{"compound": "LaVxPd1−xO3 (x = 0.25)", "space_group": "P2_1/c", "system": "randomly substituted solid solution", "method": "r2SCAN+U", "remark": "The cell didn't keep the structure that is given, since it was strained by 6%, so its values are those of a distorted form", "formation energy [eV/atom]": -2.51}
{"compound": "YRu2Hg3", "space_group": "P6/mmm", "system": "on the lattice of YRu2Zn3", "method": "HSE06", "S-wave velocity of the polycrystalline material [km/s]": 2.349, "Debye characteristic temperature from elastic data [K]": 310.0}
{"compound": "C5H16Cl2MgO9P2", "space_group": "P-1", "system": "(1-10) surface, ending in H (out of H2O3) over 2 H (out of H3Cl), H (out of HO), C (out of CHP2O), H (out of H2O), C (out of CH), 2 H (out of H2O2), C (out of CH), H (out of 3 H), CO, 2 H (out of 3 H), H (out of CH), 2 O (out of H2O2), H (out of CH), HO (out of H2O), HP2O (out of CHP2O), HOCl (out of H4OCl), HO3 (out of H2O3) and CCl, from the bulk band edges", "method": "HSE06", "E_vac − E_VBM [eV]": 7.07}
{"compound": "triclinic F12Sb2Sr", "space_group": "P-1", "system": "substitutional oxygen on the fluorine site, 2i Wyckoff site with reduced coordinates (0.44, 0.79, 0.09)", "method": "r2SCAN+rVV10 with HSE06 band edges", "0–0 transition energy for hole capture starting from charge state -1 [eV]": 4.17, "reorganization energy for hole capture by the q = -1 defect [eV]": 1.80, "average vibrational quantum for hole capture by a center of charge -1 [meV]": 43, "lower limit on the Huang–Rhys factor for hole capture by a center of charge -1": 41.7, "ΔEb (classical, nonradiative hole capture, q = -1) [eV]": 0.78, "emission maximum assuming radiative hole capture by a center of charge -1 [eV]": 2.36}
{"compound": "Ca3Pd2Ga9", "space_group": "Immm", "method": "r²SCAN", "calculated VBM–CBM gap [eV]": 0.00}
{"compound": "orthorhombic Ag5Al2Ga", "space_group": "Immm", "method": "r²SCAN", "hyperbolic spectral bandwidth Δ(ħω) [eV]": 0.00, "average interband dielectric loss factor ε″ over the 800–2500 nm band": 52}
{"compound": "(11-1) monoclinic GeK4P4S12 surface", "space_group": "C2/c", "system": "terminated by S over half a plane of K, S, S and K, from the bulk band edges", "method": "r2SCAN+rVV10", "E_vac − E_VBM [eV]": 5.46}
{"compound": "trirutile O6Ta2Zn", "system": "hole transport", "method": "HSE06+SOC", "maximum PF/τ at 300 K [×10¹⁰ W/(m K² s)]": 5.7, "maximum PF/τ at 600 K [×10¹⁰ W/(m K² s)]": 20, "maximum PF/τ at 900 K [×10¹⁰ W/(m K² s)]": 34}
{"compound": "monoclinic C6H6Li2O6", "space_group": "C2/m", "method": "r2SCAN+rVV10", "occupation n_1s per H atom": 0.5, "centroid of the occupied H 1s PDOS (E_VBM = 0) [eV]": -6.96, "occupation n_2p per C atom": 2.5, "centroid of the occupied C 2p PDOS (E_VBM = 0) [eV]": -5.36, "occupation n_2p per O atom": 4.8, "centroid of the occupied O 2p PDOS (E_VBM = 0) [eV]": -4.13}
{"compound": "orthorhombic Al2GeSe4", "space_group": "Cccm", "method": "r²SCAN", "effective mass of electrons [m_0]": 0.51}
{"compound": "monoclinic AlBiO3", "space_group": "P2_1/c", "method": "r²SCAN", "bismuth electric field gradient (Vzz) [×10²¹ V/m²]": -37.5, "asymmetry parameter η of the Bi EFG tensor": 0.53, "unsigned quadrupole coupling constant (QCC) of Bi [MHz]": 383, "highest NQR transition frequency for Bi [MHz]": 62.3, "aluminum electric field gradient (Vzz) [×10²¹ V/m²]": 2.31, "asymmetry parameter η of the Al EFG tensor": 0.33}
{"compound": "cubic Pd4Sn12Y", "space_group": "Im-3", "method": "r²SCAN", "occupation n_4d per Y atom": 2.0, "Y 4d-band center vs. EF (occupied states) [eV]": -2.08, "occupation n_4d per Pd atom": 9.3, "Pd 4d-band center vs. EF (occupied states) [eV]": -3.77, "occupation n_5s per Sn atom": 1.5, "Sn 5s-band center vs. EF (occupied states) [eV]": -7.09}
{"compound": "Mn3Fe4V6O24", "space_group": "P-1", "method": "r2SCAN+U+rVV10", "shear modulus μ [GPa]": 44, "Young's modulus [GPa]": 115}
{"compound": "tetragonal BaF4Pd", "space_group": "I4/mcm", "system": "at T = 300 K", "method": "r²SCAN", "lattice component of thermal conductivity (κl) [W/m-K]": 2.6, "lattice thermal conductivity without isotope scattering [W/m-K]": 2.6, "lattice thermal conductivity κL for 100 nm grains [W/m-K]": 1.9, "lattice thermal diffusivity [mm²/s]": 1.2, "volumetric heat capacity at constant volume [MJ/(m³ K)]": 2.11, "anharmonic phonon line width in % of frequency (heat-capacity-weighted average)": 4.8}
{"compound": "cubic O7Si2Y2", "space_group": "Fd-3m", "system": "uniaxial [110] strain of +1%", "method": "SCAN", "remark": "doubtful", "effective mass of electrons [m_0]": 1.36}
{"compound": "orthorhombic Ag2GeSeTe2", "space_group": "Cmc2_1", "system": "negative charge carriers (e⁻)", "method": "r2SCAN+SOC", "remark": "The undoped crystal's own electrons and holes change the coefficient by 10 μV/K or more up to 10¹⁹ per cm³ at 600 K and up to 10²⁰ at 900 K, and the second set's often at heavier doping and lower temperature too. Those values hang on the gap, and on giving electrons and holes the same relaxation time. r2SCAN usually makes a gap too narrow. HSE06 gives these bands a gap of 0.53 eV", "maximum PF/τ at 300 K [×10¹⁰ W/(m K² s)]": 7.5, "maximum PF/τ at 600 K [×10¹⁰ W/(m K² s)]": 16, "maximum PF/τ at 900 K [×10¹⁰ W/(m K² s)]": 21}
{"compound": "monoclinic C16H13BrOS", "space_group": "Cc", "method": "r2SCAN+rVV10", "unsigned quadrupole coupling constant (QCC) of S [MHz]": 36.9, "highest NQR transition frequency for S [MHz]": 20.4, "bromine electric field gradient (Vzz) [×10²¹ V/m²]": 72.0, "asymmetry parameter η of the Br EFG tensor": 0.11, "unsigned quadrupole coupling constant (QCC) of Br [MHz]": 538, "highest NQR transition frequency for Br [MHz]": 269}
{"compound": "orthorhombic ClH3O3Zn2", "space_group": "Pnma", "method": "r²SCAN", "calculated smallest valence-to-conduction band separation at the same k-point [eV]": 3.44}
{"compound": "h-BN", "space_group": "P6_3/mmc", "system": "complex formed by substitutional magnesium on the boron site and a boron monovacancy", "method": "HSE06", "remark": "Mg_B–v_B(+1) can rearrange into a lower defect; Mg_B–v_B(0) can rearrange into a lower defect; Mg_B–v_B(0) has rearranged away from the named sites; Mg_B–v_B can rearrange into a lower defect", "(+/0) defect level above the top of the valence band [eV]": 0.89, "donor ionization energy (+/0) [eV]": 4.66}
{"compound": "LuInO3", "space_group": "P63cm", "method": "r²SCAN", "mean atomic volume [Å3/atom]": 13.5}
{"compound": "BaW2TeO9", "space_group": "P21", "system": "Sb on Te's site", "method": "HSE06", "(+/−) defect level above the top of the valence band [eV]": 1.81, "(+/−) defect level below the bottom of the conduction band [eV]": 2.80}
{"compound": "monoclinic BaLiN3U", "space_group": "P2_1/m", "method": "r²SCAN", "energy spacing of the two uppermost valence bands [eV]": 0.32}
{"compound": "rhombohedral Cr3MgTe8V", "space_group": "R3m", "method": "r²SCAN", "formation energy [eV/atom]": -0.50}
{"compound": "rhombohedral Bi3Se4", "space_group": "R-3m", "system": "substitutional tin on the bismuth site (site 2 of 2), on 1 of 12 sublattice sites", "method": "PET-OMat-S (machine-learned potential)", "remark": "doubtful: it includes the strain energy of another functional's geometry", "ΔE_sub [eV]": -0.67}